DFT results

Rb2TeI4 (I4/mmm) by r2SCAN+rVV10 => electron density-of-states effective mass 2.3 m_0, conduction-band effective DOS at 300 K 8.7e+19 cm^-3, energy separation to the next conduction band 0.87 eV, hole effective mass mh* 4.4 m_0, effective hole mass for density of states calculations 7.5 m_0, valence-band effective DOS at 300 K 5.1e+20 cm^-3
CaIrZnSn (C2/m) by r2SCAN => EFG tensor eigenvalue Vzz for Ca -3.68 ×10²¹ V/m², asymmetry parameter of the electric field gradient at Ca 0.79, magnitude of the Ca quadrupole coupling constant 3.63 MHz, Ca NQR frequency ν_NQR (highest line) 0.725 MHz, EFG tensor eigenvalue Vzz for Zn 8.83 ×10²¹ V/m², asymmetry parameter of the electric field gradient at Zn 0.05
ZrTiN (C2/m), V_N^{0}, 36-atom supercell, elemental reference states by r2SCAN+SOC (remark: doubtful: it includes the strain energy of another functional's geometry) => energy of formation 4.40 eV
NbW2Al (P4/mmm), P4/mmm atomic arrangement with 67% mixed pairs by r2SCAN => calculated bandgap energy 0.00 eV
Cs2SrMgI6 (Fm-3m) by r2SCAN+rVV10 => E above hull 40 meV/atom, energy of cohesion 3.06 eV atom⁻¹, D_calc 4.24 g/cm3, SOC-corrected formation energy -1.638 eV atom⁻¹
ZnTaO3 (P-1), conduction-band electrons by r2SCAN with spin–orbit coupling => highest power factor normalised by the relaxation time at 300 K with a Seebeck coefficient of magnitude no less than 100 microvolts per K 8.5 ×10¹⁰ W/(m K² s)
SrTi(PO4)2 (C2/m) by r2SCAN => magnitude of the Ti quadrupole coupling constant 29.4 MHz, Ti NQR frequency ν_NQR (highest line) 6.29 MHz, EFG tensor eigenvalue Vzz for P -2.91 ×10²¹ V/m², asymmetry parameter of the electric field gradient at P 0.13
Ba2HfS2Te2 (I4/mmm) by MGGAC => electron band mass 0.31 m_0
GeAs2Te4 (R-3m) by GW (G0W0 from HSE06) => calculated minimum direct band gap 0.64 eV, QP renormalization factor Z_VBM 0.78, quasiparticle weight at the conduction band minimum 0.78, calculated energy gap including spin-orbit interaction 0.32 eV, calculated SOC-corrected minimum direct gap 0.49 eV
In2Al3As4P (I-4m2) by PET-MAD-S 1.6 (machine-learned potential) => heat of formation -0.52 eV atom⁻¹
Tl2UOF5 (I4mm) by r2SCAN+rVV10 => electron density-of-states effective mass 38 m_0, conduction-band effective DOS at 300 K 5.8e+21 cm^-3, separation between the lowest conduction band and the next one of the same spin 0.02 eV, hole effective mass mh* 42 m_0, effective hole mass for density of states calculations 15 m_0, valence-band effective DOS at 300 K 1.4e+21 cm^-3
AgMnPdO4 (Imma), temp. 300 K by r2SCAN+U => size of cubic forces relative to harmonic forces in per cent for classical thermal motion 16, 4ph percentage of the scattering rate of heat-carrying modes 7, percentage contribution of tunneling to thermal conductivity 7